Calculated properties

Y2IrGe2 (space group C2/m, No. 12)
functional: r²SCAN
absorptive part of the interband relative permittivity at 3 eV: 14
absorptive part of the interband relative permittivity at 5 eV: 8.9

Y5RhSe4 (space group I4/mmm, No. 139)
functional: r²SCAN
absorptive part of the interband relative permittivity at 3 eV: 8.1
absorptive part of the interband relative permittivity at 5 eV: 7.5

Ag2GaAlO4 (space group P-3m1), Si on Ga's site
functional: HSE
(+1/0) defect level above the top of the valence band: 2.37 eV
donor ionization energy (+1/0): 0.06 eV

CaMgPd4Sn2 (space group R-3m, No. 166)
functional: r²SCAN
compression modulus: 76 GPa

aluminium selenide (Al2Se3) (space group Cc, No. 9)
functional: r2SCAN and r2SCAN+rVV10
remark: signs depend on the cell's orientation
electro-optical coefficient r13: 0.98 pm/V
electro-optical coefficient r51: 0.83 pm/V
electro-optical coefficient r53: -0.22 pm/V
electro-optical coefficient r31: 0.03 pm/V

Ca2Ni7AlP3 (space group I-4m2, No. 119)
functional: r²SCAN
lightness in the CIE L*a*b* color space: 78
color coordinate a*: -2
yellowness (b*): 6
CIELAB chroma C*: 6

Ba2TiSeS3 (space group Immm, No. 71)
functional: r2SCAN+rVV10
average Bader volume of Ba: 27.0 Å3
average Bader volume of Ti: 8.9 Å3
average Bader volume of Se: 27.0 Å3
average Bader volume of S: 31.3 Å3

Co2In2Si3 (space group P6_3/mmc, No. 194)
functional: r²SCAN
crystallographic density D_x: 6.77 g/cm^3
signed distance to the hull of all other phases (positive above): 574 meV atom⁻¹
energy of cohesion: 3.77 eV atom⁻¹
density of states at the Fermi level: 0.41 per eV per atom

Sc3Hf2Ni2Cu3Sn5 (space group C2, No. 5)
functional: r²SCAN
crystallographic density D_x: 7.98 g/cm^3
energy of cohesion: 4.75 eV atom⁻¹

Ba3SnO (space group Imma, No. 74), (011) facet, outermost layer Ba, subsurface O and, on the other side, outermost layer Ba2Sn, subsurface O
functional: r2SCAN+rVV10
surface energy averaged over both terminations: 0.84 J m-2
mean tensile surface stress averaged over in-plane directions: 0.5 N/m

Bi9I2 (space group P2_1/m, No. 11)
functional: r2SCAN+rVV10
Bi 6s electron count per atom (filled states): 1.9
occupied Bi 6s band center relative to the Fermi level: -10.47 eV
Bi 6p electron count per atom (filled states): 3.0
occupied Bi 6p band center relative to the Fermi level: -2.26 eV
I 5p electron count per atom (filled states): 5.3
occupied I 5p band center relative to the Fermi level: -2.56 eV

CuCo5 (space group Cmmm)
functional: GGA-PBEsol
cell volume per atom: 10.5 Å3/atom

MgBeSiO4 (space group Pnma, No. 62)
functional: r²SCAN
E_form: -2.82 eV atom⁻¹

MgZn3Se3Te (space group P3m1), -1% biaxial strain in the (11-20) plane
functional: r²SCAN
cell volume per atom: 24.8 Å3/atom

LaZr2Pt2 (space group I4/mmm, No. 139)
functional: r²SCAN
smallest platinum–platinum separation d_min: 2.69 Å
d_NN(Zr–Pt): 2.70 Å
d_NN(La–Pt): 3.56 Å

ZnBeS2 (space group I-42d, No. 122)
functional: r²SCAN
remark: signs depend on the cell's orientation
electronic part of the linear electro-optic coefficient r63: -0.86 pm/V
electronic part of the linear electro-optic coefficient r41: -0.88 pm/V

Y2ScZn3 (space group P4/mmm, No. 123)
functional: r²SCAN
d_NN(Sc–Zn): 2.89 Å
d_NN(Y–Zn): 3.06 Å

barium(110)/B-type pentoxide-structured niobium pentoxide (111) stack
functional: r2SCAN+rVV10
remark: this method failed its lab check
interface separation energy: 2.19 J m-2
W_ad (capped at 2γ_metal): 0.80 J m-2
wetting angle: 0 °

NdFeTe3 (space group Cmcm)
functional: r2SCAN+rVV10
remark: 4f moments left out
maximum local moment m_max: 3.37 μB
saturation magnetization: 0.00 T
abs((N_↑ − N_↓)/(N_↑ + N_↓)) at E_F: 0.00 %
lowest energy among non-FM spin configurations, referenced to FM: -235 meV per magnetic atom

tetragonal InGaP2(100) [zincblende (110)] on a monoclinic copper germanium selenide (010) substrate
functional: r2SCAN+rVV10 with HSE06 band edges
VBM of InGaP2 relative to Cu2GeSe3: -0.59 eV
CBM of InGaP2 relative to Cu2GeSe3: 0.71 eV

tetragonal Sr3Ti2O7(001) on a cubic indium phosphide (100) substrate
functional: r2SCAN+rVV10 with HSE06 band edges
VBM of Sr3Ti2O7 relative to InP: -2.26 eV
CBM of Sr3Ti2O7 relative to InP: -0.191 eV

Lu2Ta2O7 (space group Fd-3m)
functional: r²SCAN
remark: has imaginary modes; may be too low, without LO-TO splitting
frequency of the highest phonon mode: 724 cm^-1

YPo (space group Fm-3m, No. 225)
functional: r²SCAN
compression modulus: 57 GPa

VCu8 (space group I4/mmm, No. 139)
functional: r2SCAN+D3(BJ)
remark: not the ground state
cell volume per atom: 11.6 Å3/atom